## YPdSn3 (space group Cmmm, No. 65)
DFT-r2SCAN results
principal EFG component V_zz at the Y site: 1.52 ×10²¹ V/m²
quadrupole asymmetry parameter for yttrium: 0.51
principal EFG component V_zz at the Pd site: -2.65 ×10²¹ V/m²
quadrupole asymmetry parameter for palladium: 0.66
abs(C_Q) for Pd: 42.3 MHz
max. NQR freq. (Pd): 11.8 MHz

## Co3ZnB2 (space group C2/m, No. 12)
DFT-r2SCAN results
principal EFG component V_zz at the Zn site: -3.06 ×10²¹ V/m²
quadrupole asymmetry parameter for zinc: 0.40
abs(C_Q) for Zn: 9.03 MHz
max. NQR freq. (Zn): 2.63 MHz

## K5SbO5 (space group C2, No. 5)
DFT-r2SCAN results
principal EFG component V_zz at the Sb site: 5.77 ×10²¹ V/m²
quadrupole asymmetry parameter for antimony: 0.69
abs(C_Q) for Sb: 75.7 MHz
max. NQR freq. (Sb): 21.1 MHz

## CsNaBi (space group P-1, No. 2)
r²SCAN+rVV10 results
principal EFG component V_zz at the Cs site: 3.87 ×10²¹ V/m²
quadrupole asymmetry parameter for cesium: 0.83
abs(C_Q) for Cs: 0.321 MHz
max. NQR freq. (Cs): 0.064 MHz
principal EFG component V_zz at the Na site: 1.26 ×10²¹ V/m²
quadrupole asymmetry parameter for sodium: 0.35